Calculated properties

formula & space group & case & theory & remark & result & experiment \\
\hline
CoPtO2 delafossite & - & - & PBEsol & - & wavenumber of the lowest-lying optical phonon at the Brillouin zone centre (negative if imaginary) 161.8 cm^-1 & - \\
orthorhombic VInMgS4 & Imma & - & HSE06 & - & calculated min. direct gap 1.75 eV & - \\
monoclinic V2SrO6 & C2/m & - & PBEsol+U & doubtful & electron effective mass m* 2.08 m_e & - \\
SnS2 & Pnnm & - & r2SCAN & - & theoretical density 3.852 g/cm³; mean nearest-neighbour (NN) spacing 2.357 Å; lattice parameter along the a axis 5.314 Å; unit-cell parameter b 7.013 Å; cell parameter along the c axis 4.230 Å; average nearest-neighbor distance at the 6-coordinate Sn site 2.917 Å & SnS2 (α): density 4.5 g/cm³ \\
monoclinic Bi3SbO2S4 & Cm & under 3 GPa pressure & LDA & - & directionally averaged hole effective mass (harmonic mean) 1.468 m_e & - \\
monoclinic Au12Pt46V5 & C2/m & - & LDA & - & formation energy per atom -0.17 eV atom⁻¹ & - \\
tetragonal ordered RbLiTe0.5Se0.5 & P4mm & - & r²SCAN+rVV10 & - & nearest-neighbour Li–Se distance 2.72 Å; nearest-neighbour Li–Te distance 2.82 Å; nearest-neighbour Rb–Li distance 3.42 Å; nearest-neighbour Rb–Se distance 3.54 Å & - \\
tetragonal Zn2CuPt & P4/mmm & - & r2SCAN & - & Pt 5d orbital occupancy per atom 9.4; centroid of the occupied Pt 5d PDOS (EF = 0) -3.75 eV; Cu 3d orbital occupancy per atom 9.8; centroid of the occupied Cu 3d PDOS (EF = 0) -3.28 eV; Zn 3d orbital occupancy per atom 10; centroid of the occupied Zn 3d PDOS (EF = 0) -7.81 eV & - \\
triclinic CoAgF6 & P-1 & - & r²SCAN+U+rVV10 & - & vibrational contribution to the free energy at 50 K 52 meV per atom; vibrational contribution to the free energy at 100 K 50 meV per atom; vibrational contribution to the free energy at 200 K 37 meV per atom; vibrational contribution to the free energy at 298 K 16 meV per atom; vibrational contribution to the free energy at 600 K -88 meV per atom; vibrational contribution to the free energy at 1000 K -284 meV per atom & - \\
monoclinic TiSi3O8 & P2/m & +0.5% isotropic strain within the (001) plane & PBEsol & - & directionally averaged hole effective mass (harmonic mean) 1.520 m_e; energy difference ΔE with respect to the unstrained lattice 0.608 meV per atom; average in-plane normal stress (+ tensile, − compressive) 2.441 GPa & - \\
tetragonal AlIr2Ta2Sb & I-42d & (1 0 1) slab & PBEsol & may be polar & surface energy σ 2.42 J/m^2 & - \\
Sr3BiRhO6 & R-3c & - & r²SCAN shifted to the HSE06 gap & - & refractive index perpendicular to the c axis at 589 nm 2.29; nc(589 nm) 2.55 & - \\